An antimony atom occupying a germanium lattice site (Sb_Ge) in AsCdGeP (C2, No. 5) (1 in 10) was studied in HSE (remark: doubtful), where its ΔE_sub equals 1.61 eV.

An indium atom occupying a platinum lattice site (In_Pt) in B20 AlPt (1 in 16) was studied in GGA-PBEsol, where its ΔE_sub equals 2.82 eV.

A zinc atom occupying a cadmium lattice site (Zn_Cd) (site 2 of 2) in Cd5HgSe6 (P31m, No. 157) (1 in 15) was studied in HSE (remark: doubtful: it includes the strain energy of another functional's geometry), where its ΔE_sub equals -0.14 eV.

Within rVV10, Si substituting for As (next to 3 Se) in As2SSe2 (P-1) (1 in 12) is found to have a ΔE_sub of 0.08 eV.